Calculated properties

| crystal | space group | theory | result |
|---|---|---|---|
| Ba₂Ca₂Au₃ | C2/m | r2SCAN meta-GGA | average partial charge on barium by Bader partitioning 1.22 e; average partial charge on calcium by Bader partitioning 1.28 e; average partial charge on gold by Bader partitioning -1.67 e |
| ZrMn₄P₂ | P4₂/mnm | r2SCAN meta-GGA | average partial charge on zirconium by Bader partitioning 1.63 e; average partial charge on manganese by Bader partitioning 0.31 e; average partial charge on phosphorus by Bader partitioning -1.44 e |
| Zr₅PdZn₄ | P4/mmm | r2SCAN meta-GGA | average partial charge on zirconium by Bader partitioning 1.18 e; average partial charge on palladium by Bader partitioning -1.53 e; average partial charge on zinc by Bader partitioning -1.09 e |
| Na3LiRuO5 | P-1 | r2SCAN meta-GGA | average partial charge on sodium by Bader partitioning 0.87 e; average partial charge on lithium by Bader partitioning 0.90 e; average partial charge on ruthenium by Bader partitioning 2.22 e; average partial charge on oxygen by Bader partitioning -1.14 e |
| YBrCl₂ | C2/m | r2SCAN+rVV10 | average partial charge on yttrium by Bader partitioning 2.15 e; average partial charge on bromine by Bader partitioning -0.69 e; average partial charge on chlorine by Bader partitioning -0.73 e |
| La₂Pd₃AuSi₄ | P4̄m2 | r2SCAN meta-GGA | average partial charge on lanthanum by Bader partitioning 1.59 e; average partial charge on palladium by Bader partitioning -1.01 e; average partial charge on gold by Bader partitioning -1.01 e; average partial charge on silicon by Bader partitioning 0.22 e |
| C₁₂H₈N₂O₉P₂VZn₂ | P1̄ | r2SCAN+rVV10 | average partial charge on nitrogen by Bader partitioning -1.35 e; average partial charge on hydrogen by Bader partitioning 0.11 e; average partial charge on zinc by Bader partitioning 1.39 e; average partial charge on vanadium by Bader partitioning 2.10 e; average partial charge on carbon by Bader partitioning 0.17 e; average partial charge on phosphorus by Bader partitioning 3.87 e |
| V₃InSb₅ | P6/mmm | r2SCAN+rVV10 | average partial charge on vanadium by Bader partitioning 0.69 e; average partial charge on indium by Bader partitioning 0.48 e; average partial charge on antimony by Bader partitioning -0.51 e |